First-principles data

| Crystal | Symmetry | Theory | Remark | Energy relative to the composition-weighted average of InGa<sub>5</sub>N<sub>6</sub> and InAl<sub>5</sub>N<sub>6</sub> in their P31m forms [meV per atom] |
|---|---|---|---|---|
| GaAl<sub>4</sub>InN<sub>6</sub> | Cm, monoclinic | HSE12s | doubtful: it includes the strain energy of another functional's geometry | -5.569 |